First-principles data

- BiRuO4 [Pna2_1]: r2SCAN+rVV10 unit cell volume (Z = 4) 298.3 Å³
- ZrNCl [R-3m]: DFT (PBE) unit cell volume (hexagonal axes, Z = 6) 352.1 Å³
- SnZrSiO6 [P2]: DFT (PBE) unit cell volume (9 atoms) 185.9 Å³
- hexaindium heptasulfide [P2_1/m]: DFT (PBE) unit cell volume (Z = 2) 627.9 Å³
- Cu2CoSbO5 [Cm]: r2SCAN+U+rVV10 unit cell volume 1258 Å³, number of formula units Z 12
- ordered Mg0.4Cd0.6S0.6Se0.4 [R3m]: PET-MAD-S 1.6+D3(BJ) (machine-learned potential) unit cell volume (hexagonal axes) 756.5 Å³, number of atoms in the cell 30, volume per atom 25.22 Å³
- GaBNAs [Cmm2]: rVV10 unit cell volume 145.2 Å³, number of formula units Z 2
- Ga4NP2Sb [P3m1]: DFT (PBEsol) unit cell volume (8 atoms) 157.4 Å³, volume per atom 19.68 Å³
- LaIrGe2Sn [I4mm]: DFT-LDA unit cell volume (Z = 2) 207.6 Å³
- Lu7Ni3 [P6_3mc]: DFT (PBE) unit cell volume 464.4 Å³, number of atoms in the cell 20
- zinc-blende Ge0.5Si0.5 [F-43m]: r2SCAN meta-GGA unit cell volume (8 atoms) 170.5 Å³, volume per atom 21.31 Å³
- YBiO2Se [P2_1/m]: r2SCAN meta-GGA unit cell volume (10 atoms) 193.4 Å³
- Al4SbBi3 [P-43m]: HSE12s unit cell volume 250.0 Å³, number of formula units Z 1
- FeRuRhGe [F-43m]: r2SCAN meta-GGA unit cell volume 214.1 Å³, number of formula units Z 4, volume per atom 13.38 Å³
- TlLaO3 [Pnma]: r2SCAN meta-GGA unit cell volume 304.0 Å³, number of atoms in the cell 20, volume per atom 15.20 Å³
- CuFe2O2F4 [P21/c]: r2SCAN meta-GGA unit cell volume (Z = 2) 199.4 Å³